First-principles data

[PBEsol+DMFT] ZrMn3CoCu (R3m): electronic heat capacity coefficient γ = 41.382 mJ/(mol K²)
[r²SCAN] TlPdPu2S4 (Cmcm): energy above hull = 56 meV/atom, cohesive energy = 4.54 eV/atom, states at Fermi level = 0.66 per eV per atom, unenhanced Sommerfeld coefficient = 12.48 mJ/(mol K²), density = 7.98 g/cm³, formation energy with spin-orbit coupling = -1.444 eV/atom
[r²SCAN] melt-quenched amorphous zirconium-copper-aluminum-nickel (47 at.% Zr, 31 at.% Cu, 13 at.% Al and 9 at.% Ni) (remark: a learned potential made the glass): states at Fermi level = 0.78 per eV per atom, bare Sommerfeld coefficient = 2.2 ×10⁻⁴ k_B/K per atom
[r²SCAN, harmonic, at constant volume] TiRhPt6BeSi (I4mm): harmonic heat capacity at 298 K by r2SCAN = 228 J/(mol K)
[r²SCAN+rVV10] BaCuScTe2Se (Cmcm): isochoric heat capacity (50 K) = 67.8 J/(mol K), isochoric heat capacity (100 K) = 115.8 J/(mol K), isochoric heat capacity (200 K) = 139.8 J/(mol K), isochoric heat capacity (298 K) = 145.2 J/(mol K), isochoric heat capacity (600 K) = 148.2 J/(mol K), isochoric heat capacity (1000 K) = 149.4 J/(mol K)
[r²SCAN] ZnTeO4 (P2/c): vibrational entropy (50 K) = 6.0 J/(mol K), vibrational entropy (100 K) = 25.8 J/(mol K), vibrational entropy (200 K) = 70.8 J/(mol K), vibrational entropy (298 K) = 109.8 J/(mol K), vibrational entropy (600 K) = 198.0 J/(mol K), vibrational entropy (1000 K) = 270.6 J/(mol K)
[PET-MAD, harmonic, on a structure that the potential relaxed and DFT didn't] InTiIrO5 (P-1): ratio of the lowest phonon gap's upper edge to its lower (1 if there is no gap) by a learned potential = 1.03, zero-point energy by a learned potential = 68.1 meV per atom, vibrational entropy at 298 K by a learned potential = 151.2 J/(mol K)
[r²SCAN] GdMgGa (P-62m): energy above hull = 0.0 meV/atom, cohesive energy = 3.39 eV/atom, states at Fermi level = 0.12 per eV per atom, unenhanced Sommerfeld coefficient = 0.81 mJ/(mol K²), density = 6.06 g/cm³